AgMn2Pt (F222)
functional: SevenNet-l3i5 (machine-learned potential)
unit cell volume: 244.0 Å³
number of atoms in the cell: 16
volume per atom: 15.25 Å³

AlCU2 (P63/mmc)
functional: r²SCAN
unit cell volume: 141.2 Å³
number of atoms in the cell: 8

GeMg3Se16Zn12 (I-43m)
functional: r²SCANh
unit cell volume: 1530 Å³
number of formula units Z: 2

HfOS (P213)
functional: PET-OMat-S+D3(BJ) (machine-learned potential)
unit cell volume: 180.2 Å³
number of atoms in the cell: 12
volume per atom: 15.02 Å³

As4K2Mo3O20 (C2/c)
functional: r²SCAN
unit cell volume: 1738 Å³
number of atoms in the cell: 116
volume per atom: 14.98 Å³

KS2Y (R-3m)
functional: r²SCAN
unit cell volume (hexagonal axes): 310.6 Å³
number of atoms in the cell: 12
volume per atom: 25.88 Å³

O7SnSr3Ti (I4mm)
functional: rigid-ion Morse (force field)
unit cell volume: 331.0 Å³
number of atoms in the cell: 24
volume per atom: 13.79 Å³

Ga2S5Sn2 (Pna21)
functional: r²SCAN+rVV10
unit cell volume (36 atoms): 843.1 Å³

osmium(IV) oxide (Pmn21)
functional: r²SCAN
unit cell volume (18 atoms): 188.5 Å³

LaGaO3 (Imma)
functional: PBEsol
unit cell volume: 233.9 Å³
number of atoms in the cell: 20

NiAs-type beryllium telluride (P63/mmc)
functional: GFN1-xTB (tight binding)
unit cell volume: 71.14 Å³
number of atoms in the cell: 4

NiAs-type aluminium arsenide (P63/mmc)
functional: PBEsol
unit cell volume (Z = 2): 72.24 Å³
volume per atom: 18.06 Å³

Al3CoCuIr (P4mm)
functional: AM05
unit cell volume: 75.05 Å³
number of formula units Z: 1

GaOZr3 (Cmcm)
functional: PBEsol
unit cell volume: 330.3 Å³
number of atoms in the cell: 20

Cs2H2Te (C2/c)
functional: MS-PBEl
unit cell volume (Z = 4): 769.0 Å³

MgSe2Zn (R3m)
functional: MACE-MPA-0 (machine-learned potential)
unit cell volume (hexagonal axes, 12 atoms): 305.7 Å³
volume per atom: 25.47 Å³

As4CdGaInSn (I-4)
functional: vdW-DF3-opt2
unit cell volume: 431.2 Å³
number of formula units Z: 2
volume per atom: 26.95 Å³

C8H10INO (P-1)
functional: r²SCAN+D3(BJ)-ATM
unit cell volume: 434.0 Å³
number of formula units Z: 2

L12 Pd3Pt (Pm-3m)
functional: r²SCAN
unit cell volume: 59.88 Å³
number of formula units Z: 1

SnSb (I-4m2)
functional: PBEsol
unit cell volume (Z = 2): 110.7 Å³

ZrTi2Al2 (P4/mbm)
functional: PBEsol
unit cell volume: 174.3 Å³
number of atoms in the cell: 10

Ta4W5 (P-3m1)
functional: r²SCAN
unit cell volume (9 atoms): 150.1 Å³
volume per atom: 16.68 Å³

Bi4Cu2Sn2Sr (P1)
functional: r²SCAN
unit cell volume: 2159 Å³
number of formula units Z: 8

Au6LiAg (Cmmm)
functional: HSE06
unit cell volume: 273.6 Å³
number of atoms in the cell: 16
volume per atom: 17.10 Å³

La5CoSn (P4/mmm)
functional: r²SCAN
unit cell volume: 211.2 Å³
number of formula units Z: 1

BaO9Sr2Ti3 (P-3m1)
functional: SevenNet-l3i5 (machine-learned potential)
unit cell volume: 188.4 Å³
number of atoms in the cell: 15

AlIr2Mo (P4/mmm)
functional: r²SCAN+SOC
unit cell volume: 56.33 Å³
number of formula units Z: 1

MoS8Ta2Ti (Pmm2)
functional: r²SCAN+D3(BJ)
unit cell volume (12 atoms): 228.5 Å³

AlNiTa (Cmcm)
functional: r²SCAN
unit cell volume (Z = 8): 332.2 Å³

B2Co3Y (P6/mmm)
functional: r²SCAN
unit cell volume (6 atoms): 64.26 Å³
volume per atom: 10.71 Å³

La4Te3 (I-43d)
functional: r²SCAN+rVV10
unit cell volume (Z = 4): 882.8 Å³
volume per atom: 31.53 Å³

Ag2TeI6 (R-3)
functional: PBEsol+D3
unit cell volume (hexagonal axes): 886.6 Å³
number of formula units Z: 3
volume per atom: 32.84 Å³